{"formula": "SrPbO2", "sg": "P4mm, no. 99", "xc": "vdW-DF3-opt1", "unit cell volume [Å³]": 69.85, "number of atoms in the cell": 4}
{"formula": "stannite Cu2CdSnS4", "sg": "I-42m", "xc": "r2SCANh", "cell volume (Z = 2) [Å³]": 338.7}
{"formula": "Cd2Al4Cr3Te12", "sg": "C2/m", "xc": "r2SCAN+rVV10", "cell volume [Å³]": 1281, "number of formula units Z": 2}
{"formula": "YGa3N4", "sg": "Pmm2, no. 25", "xc": "GFN1-xTB (tight binding)", "cell volume (Z = 1) [Å³]": 97.18}